Simulation summary

Compound & Symmetry & Case & Functional & Remark & Result \\
\hline
Ti$_6$N$_5$ & #12 & - & r2SCAN+DMFT at 600 K with no U on the anions & - & weight of the conductivity under 0.5 eV by DMFT, as a share of the bands' 100 %; daylight transmittance of a 10 nm film by DMFT 30.8 %; solar absorptance of a metal's flat surface by DMFT 33 %; absorption coefficient at 633 nm by DMFT 80.7 per μm; reflectance at 633 nm by DMFT 69 %; paramagnet's gap in DMFT's optics 0.0 eV \\
SRO & #12 & - & DFT-r2SCAN & - & nearest neighbours (Ru–O) 1.88 Å; nearest neighbours (Sr–O) 2.55 Å \\
MnFe3Pd3Ni & Pmm2 & - & PET-OMat-S (machine-learned potential) & - & volume 13.4 Å³/atom \\
NiAs-type niobium monosulfide & - & - & PBEsol+DMFT at 600 K with a fixed double counting & - & magnetic ions' share of the states at the poorer edge of the gap by DMFT, taken as 0 if there is no gap or a wide band sets it 0.00 % \\
ZnCd3Se4 & Amm2 & - & WC & - & calculated band gap 0.64 eV \\
Rh2AgB & R-3m & - & DFT-r2SCAN & - & electrons per atom (filled shells, Rh 4d) 8.3; band centre from the Fermi level (filled shells, Rh 4d) -2.70 eV; electrons per atom (filled shells, Ag 4d) 9.8; band centre from the Fermi level (filled shells, Ag 4d) -4.37 eV; electrons per atom (filled shells, B 2p) 2.2; band centre from the Fermi level (filled shells, B 2p) -4.86 eV \\
La$_4$AsTeSe$_2$ & #10 & - & r2SCAN+rVV10 & - & states at the Fermi level per eV per atom of its element (Se 4p) 0.053 \\
PbHfGe4O12 & C2/m & (112) surface & r2SCAN+rVV10 & about 0.6 eV less on a face of like energy & surface semilocal ionisation energy 8.20 eV; surface semilocal electron affinity 6.39 eV \\
TlHgScBr6 & P312 & - & r2SCAN+rVV10 & - & nearest neighbours (Sc–Br) 2.66 Å; nearest neighbours (Hg–Br) 2.81 Å; nearest neighbours (Tl–Br) 3.25 Å \\
Zn2In2F7 & C2/m & - & DFT-r2SCAN & has imaginary modes; without LO-TO splitting & top optical phonon 431 cm-1 \\
Y$_3$Ni$_{13}$B$_2$ & #191 & B/Ni site exchange, charge: 0 & DFT-r2SCAN & - & energy to exchange two nearby atoms 1.79 eV \\
Ba$_2$SrTe$_2$ & #127 & - & r2SCAN+rVV10 & - & electrons per atom (filled shells, Ba 5p) 6.0; band centre from the Fermi level (filled shells, Ba 5p) -14.90 eV; electrons per atom (filled shells, Te 5s) 1.9; band centre from the Fermi level (filled shells, Te 5s) -11.93 eV; electrons per atom (filled shells, Te 5p) 5.4; band centre from the Fermi level (filled shells, Te 5p) -3.66 eV \\